{"formula": "alpha-As2Te3", "xc": "G₀W₀@r²SCAN", "theoretical G₀W₀ quasiparticle gap to which the spectrum is aligned [eV]": 0.75, "theoretical G0W0 band gap [eV]": 0.75, "experiment": "band gap 1.0 eV (298 K)"}